Calculated properties

Formula & Space group & Functional & Result \\
\hline
monoclinic LiCu$_3$S$_2$ & P2$_1$, #4 & r2SCAN & volume of the unit cell (12 atoms) 211.6 Å³ \\
orthorhombic Tl$_2$AuNiSn$_2$ & Pna2$_1$, #33 & PBE & volume of the unit cell 582.5 Å³; number of formula units Z 4 \\
Al2Se3S2 & Cm & HSE06 & volume of the unit cell (14 atoms) 340.3 Å³ \\
Lu5Si3 & P63/mcm & PET-OMat (a learned potential that was trained on PBE), at its own relaxed structure and not DFT's & volume of the unit cell 361.4 Å³; number of formula units Z 2; volume per atom 22.59 Å³ \\
In5N3As2 & R-3m & PET-OMat-S (machine-learned potential) & volume of the unit cell (hexagonal axes, Z = 3) 511.6 Å³; volume per atom 17.05 Å³ \\
Zr2RhPt & Amm2 & r2SCAN & volume of the unit cell (8 atoms) 149.2 Å³ \\
cubic perovskite KTaO$_3$ & - & rVV10 & volume of the unit cell 65.25 Å³; number of formula units Z 1 \\
trigonal ZrVO$_3$(PO$_4$) & P$\bar{3}$, #147 & r2SCAN & volume of the unit cell (Z = 2) 347.4 Å³ \\
tetragonal Sc$_2$CoIn & P4/mmm, #123 & PBEsol & volume of the unit cell (4 atoms) 72.99 Å³; volume per atom 18.25 Å³ \\
orthorhombic ScMgIn$_2$ & Cmcm, #63 & r2SCAN & volume of the unit cell 352.5 Å³; number of formula units Z 4 \\
tetragonal Ca$_2$Ni$_4$AgP$_3$ & P$\bar{4}$m2, #115 & r2SCAN+rVV10 & volume of the unit cell (Z = 1) 148.7 Å³ \\
cubic IrCuAl$_2$ & Fm$\bar{3}$m, #225 & LDA & volume of the unit cell (Z = 4) 208.5 Å³ \\
Ge2Sn3SiN8 & C2 & PBEsol & volume of the unit cell 355.3 Å³; number of formula units Z 2 \\
tetragonal Rb$_2$PbF$_2$I$_4$ & I4/mmm, #139 & SevenNet-l3i5 (machine-learned potential) & volume of the unit cell 685.4 Å³; number of atoms in the cell 18; volume per atom 38.08 Å³ \\
orthorhombic LaPt$_5$ & Cmmm, #65 & r2SCAN & volume of the unit cell 224.3 Å³; number of atoms in the cell 12 \\
hexagonal Zr$_5$MnSi$_3$ & P$\bar{6}$2m, #189 & r2SCAN & volume of the unit cell (Z = 2) 331.7 Å³ \\
cubic Co$_3$NiAl$_4$ & Im$\bar{3}$m, #229 & PBE & volume of the unit cell (16 atoms) 188.2 Å³ \\
hexagonal Ga$_2$TeSe & P6$_3$mc, #186 & r2SCAN+D3(BJ) & volume of the unit cell 219.6 Å³; number of formula units Z 2 \\
rhombohedral ordered MgSe$_{0.5}$Te$_{0.5}$ & R$\bar{3}$m, #166 & LDA & volume of the unit cell (hexagonal axes, 12 atoms) 272.8 Å³; volume per atom 22.74 Å³ \\
monoclinic Mg$_{10}$TlPb & C2, #5 & PET-MAD-S 1.6 (machine-learned potential) & volume of the unit cell 556.5 Å³; number of formula units Z 2 \\
trigonal Ta$_5$NbS$_6$ & P$\bar{3}$1m, #162 & r2SCAN & volume of the unit cell 184.0 Å³; number of formula units Z 1 \\
cubic MnRhTe & F$\bar{4}$3m, #216 & SOGGA & volume of the unit cell (12 atoms) 219.8 Å³ \\
rhombohedral MgSiO$_3$ & R$\bar{3}$c, #167 & PBE & volume of the unit cell (hexagonal axes, Z = 6) 256.2 Å³ \\
cubic GdCoAl$_3$ & Pm$\bar{3}$m, #221 & r2SCAN & volume of the unit cell 90.55 Å³; number of formula units Z 1 \\
Hf8AlPb3 & P422 & PET-OMat-S (machine-learned potential) & volume of the unit cell (12 atoms) 273.4 Å³ \\
Ag2CuSbS4 & I-42m & r2SCAN & volume of the unit cell (Z = 2) 358.1 Å³; volume per atom 22.38 Å³ \\
trigonal In$_3$B$_4$ & P$\bar{3}$m1, #164 & PBEsol & volume of the unit cell (63 atoms) 953.8 Å³ \\
wurtzite InSb & - & PBE & volume of the unit cell 145.0 Å³; number of formula units Z 2 \\
Ca3AgIn2 & P4/mmm & GAM & volume of the unit cell (Z = 1) 175.7 Å³; volume per atom 29.29 Å³ \\
KAgSe & P63/mmc & LDA & volume of the unit cell (Z = 2) 151.0 Å³ \\
tetragonal Cr$_2$Fe$_5$ & I4/mmm, #139 & PBEsol & volume of the unit cell (Z = 2) 153.0 Å³ \\
SrCa2In2As4 & C2/m & HSE06 & volume of the unit cell 527.2 Å³; number of formula units Z 2 \\